First-principles data

compound	symmetry	case	functional	remark	result
SrRu3O9	P21/m	-	r2SCAN meta-GGA	-	largest atomic moment 1.02 μB; magnetisation 0.00 T; size of the spin polarisation at Fermi level 0.00 %
Cu3P11	Cm	-	r2SCAN meta-GGA	-	energy above hull 22 meV/atom; cohesive energy 3.62 eV/atom; density 3.50 g/cm³
K3Cu3Sb2	R-3m	-	DFT-LDA	-	volume 25.3 Å³/atom
Tm4O7BCl	P2_1/c	Tm-site Mg, site multiplicity 4, Wyckoff letter e, coordinates 0.32 0.61 0.78	r²SCAN with HSE06 band edges	further charges may be stable	zero phonon line (electron capture at charge 0) 5.02 eV; relaxation energy (electron capture at charge 0) 1.58 eV; mean phonon energy (electron capture at charge 0) 55 meV; lower bound on the Huang Rhys factor (electron capture at charge 0) 28.7; classical barrier to nonradiative capture (electron capture at charge 0) 1.88 eV; emission peak if radiative (electron capture at charge 0) 3.44 eV
Pu2US6	Immm	-	r2SCAN meta-GGA	-	plasma frequency 0.83 eV; rms Fermi velocity 1.32 ×10⁵ m/s; resistivity times mean free path 113 ×10⁻¹⁶ Ω m²; lowest plasma frequency 0.80 eV; highest plasma frequency 0.89 eV; resistivity times mean free path along best axis 98.7 ×10⁻¹⁶ Ω m²
AuBa2S	Pmmn	-	r²SCAN+rVV10	-	mean Bader basin volume (Ba) 28.5 Å³; mean Bader basin volume (Au) 42.8 Å³; mean Bader basin volume (S) 37.2 Å³
CoLiRbCl4	P2_1/m	-	r²SCAN+U+rVV10	-	mean Bader basin volume (Rb) 28.0 Å³; mean Bader basin volume (Li) 3.8 Å³; mean Bader basin volume (Co) 12.6 Å³; mean Bader basin volume (Cl) 32.2 Å³
amorphous SiO2-GeO2-B2O3 (molar ratio 66.7:25.8:7.5)	-	-	r²SCAN+rVV10	a learned potential made the glass	harmonic heat capacity (500 K) 0.855 J/(g K); harmonic heat capacity (600 K) 0.910 J/(g K)
HfTi3Al2	P-3m1	-	r2SCAN meta-GGA	-	unscreened plasma energy of free electrons 3.33 eV; least unscreened plasma energy over polarisations 3.03 eV; lowest plasmon 16.65 eV; sunlight absorbed by an opaque piece 46 %; daylight through a 10 nm film 21 %; width of hyperbolic range 0.00 eV
C3H7NO4	Pna2_1	-	HSE06 hybrid DFT	-	computed least direct gap 4.95 eV; computed band gap with spin-orbit coupling 4.92 eV
kieserite-type MgSeO4·H2O	-	-	r2SCAN meta-GGA	without LO-TO splitting	highest zone-center phonon 3305 cm-1
YCuSb	P-6m2	-	r2SCAN meta-GGA	-	bulk modulus 87 GPa
AgBSe2	P-1	-	HSE06 with spin–orbit coupling	-	undoped Seebeck coefficient (best conducting, 900 K) -599 μV/K; undoped Seebeck coefficient (second, 900 K) 249 μV/K; undoped Seebeck coefficient (third, 900 K) -168 μV/K
Ir2Rh4La	I4/mmm	-	r2SCAN meta-GGA	-	volume 16.4 Å³/atom
Ti2MnS4	C2/m	-	GGA-PBEsol	-	magnetic moment 0.46 μB/atom
ZrIn3Sc3Se8	R-3m	Se-site N, Wyckoff site 18h, x = 0.17, y = 0.83, z = 0.57, growth conditions giving the lowest defect formation energy	r²SCAN+rVV10 with HSE06 band edges	-	formation energy with Fermi level in mid gap 1.05 eV